DFT results

crystal; symmetry; method; remark; result
InTi2Mo; P4/mmm, tetragonal; LDA; -; volume of the unit cell (Z = 1) 66.29 Å³
Ta2W3Mn; R-3m, rhombohedral; HSE06; doubtful; "volume of the unit cell (hexagonal axes) 300.3 Å³; number of formula units Z 3"
Cs2CoO3; Cmcm, orthorhombic; r2SCAN+U; -; volume of the unit cell (24 atoms) 537.4 Å³
GaAs; P42/mnm, tetragonal; HSE06; -; volume of the unit cell (8 atoms) 193.8 Å³
CuAl3P2Se2; P-4m2; PET-OMat-S+D3(BJ) (machine-learned potential); -; volume of the unit cell (8 atoms) 165.8 Å³
Y4RuNi3; I4/mmm, tetragonal; SevenNet-l3i5 (machine-learned potential); -; volume of the unit cell (32 atoms) 631.6 Å³
RuCu4Al2; I4mm, tetragonal; MACE-MPA-0 (machine-learned potential); -; "volume of the unit cell 184.0 Å³; number of formula units Z 2"
tellurite (TeO2); -; PET-OMat-S+D3(BJ) (machine-learned potential); -; volume of the unit cell (24 atoms) 364.9 Å³
NiSi2; Fm-3m, cubic; LDA; -; "volume of the unit cell 153.8 Å³; number of atoms in the cell 12; volume per atom 12.82 Å³"
Hf4SiN3; P63/mmc; r2SCAN; -; "volume of the unit cell 210.9 Å³; number of atoms in the cell 16"
AlCl3; C2/m, monoclinic; PBEsol+D3; -; "volume of the unit cell 340.4 Å³; number of atoms in the cell 16; volume per atom 21.27 Å³"
Sc4AgZn2Ga; R-3m, rhombohedral; r2SCAN; -; volume of the unit cell (hexagonal axes, 24 atoms) 453.8 Å³
1T-NiTe2; P-3m1; vdW-DF2; -; "volume of the unit cell 80.88 Å³; number of atoms in the cell 3"
Ni3CuInBi; P-6m2, hexagonal; PBEsol; -; volume of the unit cell (6 atoms) 87.41 Å³
Ta2Nb4Mo3W3; Cm; r2SCAN+SOC; -; "volume of the unit cell 400.8 Å³; number of formula units Z 2"
TiMoCo4; F-43m; PBEsol; -; volume of the unit cell (Z = 4) 281.0 Å³
InBr3; C2/m, monoclinic; PET-OMat-S+D3(BJ) (machine-learned potential); -; volume of the unit cell (16 atoms) 503.8 Å³
Zn4As2Br3; Pa-3, cubic; r2SCAN; -; "volume of the unit cell 1714 Å³; number of formula units Z 8"
CdSn5Se6; Cmm2, orthorhombic; PET-MAD-S 1.6 (machine-learned potential); -; "volume of the unit cell 672.5 Å³; number of formula units Z 2"
ScTaO4; P-4m2; PET-OMat-S (machine-learned potential); -; volume of the unit cell (6 atoms) 64.92 Å³
SnSi2; P6/mmm, hexagonal; PBEsol; -; volume of the unit cell (Z = 1) 58.56 Å³
MoBr2F; Immm, orthorhombic; r2SCAN+rVV10; -; volume of the unit cell (8 atoms) 191.7 Å³
AgCuIn2Te4; I-42m, tetragonal; r2SCAN+rVV10; -; "volume of the unit cell 504.5 Å³; number of formula units Z 2; volume per atom 31.53 Å³"
TiNi2B; Fm-3m, cubic; PBEsol; -; "volume of the unit cell 164.2 Å³; number of atoms in the cell 16; volume per atom 10.26 Å³"